Calculated properties

According to GGA-PBEsol, Hf2InNb (P4/mmm) has a unit cell volume of 80.96 Å³ and a number of formula units Z of 1. According to r²SCAN, Ge4Pd2Pt (P-1) has a unit cell volume of 119.8 Å³ and a number of formula units Z of 1. At the r²SCAN+D3 level, CuRbSe3Zr (Cmcm) shows a unit cell volume of 595.2 Å³ and a number of atoms in the cell of 24. According to HISS, Ag2PbSeTe2 (Cmc21) has a unit cell volume of 778.5 Å³, a number of formula units Z of 4 and a volume per atom of 32.44 Å³. According to optB88-vdW, AlB2 (P6/mmm) has a unit cell volume (Z = 1) of 25.79 Å³. According to SevenNet-0 (machine-learned potential), Ti2NiB2 (P4/mbm) has a unit cell volume (Z = 2) of 104.4 Å³ and a volume per atom of 10.44 Å³. According to GGA-PBEsol, hcp Ag (P63/mmc) has a unit cell volume (2 atoms) of 33.38 Å³. According to GGA-PBEsol, RhGa2In (I-4m2) has a unit cell volume (Z = 2) of 130.4 Å³. At the MACE-MPA-0 (machine-learned potential) level, AsCu4P3Zn4 (P-43m) shows a unit cell volume of 190.2 Å³ and a number of formula units Z of 1. At the rVV10 level, C5H8F4N2O (C2/c) shows a unit cell volume of 692.1 Å³ and a number of formula units Z of 4. At the GGA-PBEsol level, C2TiVW (R3m) shows a unit cell volume (hexagonal axes, Z = 3) of 163.7 Å³. At the r²SCAN level, SrCa2SnS4 (Cm) shows a unit cell volume of 796.8 Å³ and a number of atoms in the cell of 32.